First-principles data

When Co$_{2}$NiIr [Cmcm] is calculated with r²SCAN, the cell volume V (16 atoms) is 187.7 Å³.